Simulation summary

formula & symmetry & case & theory & remark & highest optical phonon frequency at Γ [cm^-1] \\
\hline
Cu2AlGaSe4 & I-4, #82 & - & PBEsol & without LO-TO splitting & 342 \\
Hf3Sn & Pm-3n, #223 & - & HSE06 & without LO-TO splitting & 217 \\
Ta2WC3 & I4/mmm & - & MACE-MPA-0 (machine-learned potential) & without LO-TO splitting & 594 \\
Fe3CoPd4 & C2/m, #12 & - & MACE-MPA-0 (machine-learned potential) & without LO-TO splitting & 207 \\
elpasolite cesium lithium lanthanum chloride & - & - & PBEsol & without LO-TO splitting & 276 \\
Ba2CdSe3 & Pnma & - & r²SCAN+rVV10 & without LO-TO splitting & 202 \\
AgAu3Bi4O8 & Imm2, #44 & - & MACE-MPA-0 (machine-learned potential) & without LO-TO splitting & 536 \\
BOS & P1 & - & r²SCAN+rVV10 & without LO-TO splitting & 1356 \\
K2TlAsCl6 & R3, #146 & (11-20) in-plane biaxial strain of +1.6%, no out-of-plane cell relaxation & r2SCAN & without LO-TO splitting & 251 \\
MnGe4S5 & I4, #79 & - & PBEsol & not the ground state; without LO-TO splitting & 228 \\
InGa5B2N8 & R3m & - & PBEsol & without LO-TO splitting & 1162 \\
RhPt5 & C2/m, #12 & - & SevenNet-0 (machine-learned potential) & without LO-TO splitting & 175 \\
Zr2Co2Ag & Immm, #71 & (001) in-plane biaxial strain of +1.5%, no out-of-plane cell relaxation & EAM (force field) & doubtful: it relaxed to a cell whose proportions differ from the given one's by over 8%; without LO-TO splitting & 285 \\
Ba2CuO3 & Immm, #71 & -0.75% biaxial strain parallel to (001) & r2SCAN & without LO-TO splitting & 455 \\
LiAgCu & P3m1, #156 & - & PBEsol & without LO-TO splitting & 376 \\
GaTeS3 & P21/c, #14 & - & r²SCAN+rVV10 & without LO-TO splitting & 409 \\
YTaN2O & C2/m, #12 & - & MACE-MPA-0 (machine-learned potential) & without LO-TO splitting & 896 \\
cubic Laves phase MgCu2 & - & - & r2SCAN & without LO-TO splitting & 308 \\
Ba2SrTi3O9 & P3m1, #156 & - & PBEsol & without LO-TO splitting & 778 \\
AuI (gold monoiodide) & P42/ncm, #138 & - & r²SCAN+rVV10 & without LO-TO splitting & 200 \\
MoCd12 & Im-3, #204 & - & MACE-MPA-0 (machine-learned potential) & without LO-TO splitting & 123 \\
CuGaI4 & I-4, #82 & - & r²SCAN+rVV10 & without LO-TO splitting & 213 \\
C15 HfNi2 & - & - & r2SCAN & without LO-TO splitting & 354 \\
Li3BiTe4 & Cmmm & - & PBEsol & without LO-TO splitting & 266 \\